First-principles data

crystal; symmetry; method; result
beta-bismuth monoiodide; C2/m; DFT (LDA); "unit-cell volume (16 atoms) 587.5 Å³; volume per atom 36.72 Å³"
rhombohedral thallium(I) sulfide (Tl₂S); R3̄m; r2SCAN+rVV10; "unit-cell volume (hexagonal axes) 269.6 Å³; number of atoms in the cell 9"
GaBr2O4(ClO2); C2; DFT (r2SCAN); "unit-cell volume 372.2 Å³; number of formula units Z 2; volume per atom 18.61 Å³"
Zn8Ga15SbO32; R-3m; r2SCANh; "unit-cell volume (hexagonal axes) 1759 Å³; number of atoms in the cell 168"
rhombohedral Np₃PbRb₃Se₈; R3̄m; r2SCAN+rVV10; unit-cell volume (hexagonal axes, Z = 3) 1489 Å³
La2GaNiO6; R-3; DFT (r2SCAN); "unit-cell volume (hexagonal axes, Z = 3) 347.0 Å³; volume per atom 11.57 Å³"
monoclinic HfTeS₄; C2/m; DFT (LDA); unit-cell volume (12 atoms) 265.0 Å³
tetragonal CuPtNb₂; I4/mmm; DFT (PBEsol); unit-cell volume (Z = 2) 121.9 Å³
cubic Cu₄PdEr; F4̄3m; DFT (r2SCAN); unit-cell volume (24 atoms) 338.4 Å³
orthorhombic SnSr₂S₃F₂; Pnma; optB88-vdW; unit-cell volume (Z = 4) 673.3 Å³
orthorhombic WGeSi; Cmmm; HISS+SOC; unit-cell volume (Z = 4) 167.4 Å³
trigonal Pb₂AlLa; P3̄m1; hybrid DFT (HSE06); "unit-cell volume 241.1 Å³; number of atoms in the cell 8"
tetragonal TlCl₂; P4₂/mnm; DFT (r2SCAN); "unit-cell volume 184.4 Å³; number of formula units Z 2"
trigonal ZrHfSe₂Te₂; P3m1; vdW-DF3-opt2; "unit-cell volume 166.0 Å³; number of atoms in the cell 6"
cubic AlNiTa; F4̄3m; DFT (PBE); unit-cell volume (12 atoms) 192.4 Å³
cubic Pb₂AgIr; Fm3̄m; DFT (r2SCAN); "unit-cell volume 335.8 Å³; number of formula units Z 4"
orthorhombic Ni₂CoMoSi₅; Imm2; GFN1-xTB (tight binding); unit-cell volume (Z = 2) 278.4 Å³
FeCoNi2; P-3m1; AM05; "unit-cell volume (4 atoms) 41.96 Å³; volume per atom 10.49 Å³"
BiNpPuO2; Cmcm; DFT (r2SCAN); "unit-cell volume 419.2 Å³; number of atoms in the cell 20"
trigonal ZnCdSeTe; P3m1; DFT (PBEsol); "unit-cell volume 112.3 Å³; number of formula units Z 1"
tetragonal cadmium tin nitride (CdSnN₂); I4̄2d; DFT (r2SCAN); unit-cell volume (16 atoms) 251.1 Å³
trigonal PtTiRb₄Br₁₂; P3̄m1; SevenNet-0 (machine-learned potential); unit-cell volume (18 atoms) 651.2 Å³
GaB3N2P2; Cm; PBE+D3(BJ); "unit-cell volume 191.6 Å³; number of formula units Z 2"
Tm11S14; C2/m; DFT (r2SCAN); "unit-cell volume 1085 Å³; number of formula units Z 2"
monoclinic AlInSc₂N₄; Pm; SevenNet-l3i5 (machine-learned potential); unit-cell volume (8 atoms) 110.3 Å³
cubic TlMnNb₆; Pm3̄; HISS; "unit-cell volume 138.0 Å³; number of formula units Z 1; volume per atom 17.25 Å³"
LiCaGaAs2; P3m1; DFT (PBEsol); unit-cell volume (Z = 1) 104.0 Å³
monoclinic Cu₂PbO₂; C2/c; DFT (PBE); "unit-cell volume 316.2 Å³; number of formula units Z 4; volume per atom 15.81 Å³"
tetragonal zinc germanium nitride (ZnGeN₂); I4̄2d; DFT (r2SCAN); "unit-cell volume 182.4 Å³; number of formula units Z 4; volume per atom 11.40 Å³"
monoclinic Nb₄In₃ScBi₈O₂₈; P2/m; hybrid DFT (HSE06); "unit-cell volume 607.6 Å³; number of atoms in the cell 44"
monoclinic SiClF₂; P2₁/c; r2SCAN+rVV10; "unit-cell volume (32 atoms) 612.2 Å³; volume per atom 19.13 Å³"
tetragonal In₂Ba₃O₅Cl₂; I4/mmm; DFT (PBEsol); "unit-cell volume 444.3 Å³; number of formula units Z 2; volume per atom 18.51 Å³"